First-principles data

At the r2SCAN with HSE06 band edges level, an interstitial Li atom (Li(i)) in monoclinic Sr2P6O17 (P21) (optimal growth conditions for forming the defect) (remark: further charges may be stable) shows a defect formation energy at the valence band maximum (q = +1) of -2.44 eV.